GaInP2 (space group P3m1)
functional: PBEsol+D3(BJ)
volume of the unit cell (4 atoms): 89.20 Å³